## VTe4 [P4/mcc], interstitial Cl
r²SCAN+rVV10 results
remark: with the framework broken
binding energy of one added Cl atom: -0.38 eV